DFT results

[DFT (r2SCAN)] MgZn2S3 in #36, (100) surface plane, ZnS termination above MgS: mean of the two principal surface stresses (tension positive) = -0.1 N/m
[DFT (r2SCAN)] TbCuS2 in P21/c, (010) surface, ending in Tb over S (remark: 4f levels left out): mean of the two principal surface stresses (tension positive) = -1.1 N/m
[DFT (r2SCAN)] Ca2InGaN2 in #99, (100) surface plane, half a plane of CaGaN termination above CaInN: mean of the two principal surface stresses (tension positive) = 0.4 N/m
[DFT (r2SCAN)] SrZn2Sn2 in #11, (100) surface plane, Sn termination above SrZnSn: mean of the two principal surface stresses (tension positive) = 1.4 N/m
[DFT (r2SCAN)] BaInNbO5 in C2/c, (110) surface, ending in O over Ba: mean of the two principal surface stresses (tension positive) = 0.0 N/m
[DFT (r2SCAN)] YCo12B6 in R-3m, (10-11) surface, ending in half a plane of Y over 2 Co: mean of the two principal surface stresses (tension positive) = 1.4 N/m
[DFT (r2SCAN)] L12 MgAg3 in Pm-3m, (111) surface, ending in MgAg3 over MgAg3: mean of the two principal surface stresses (tension positive) = 1.1 N/m
[DFT (r2SCAN)] magnesium methanide (Mg2C) in #225, (110) surface plane, Mg2C termination above Mg2C: mean of the two principal surface stresses (tension positive) = 1.1 N/m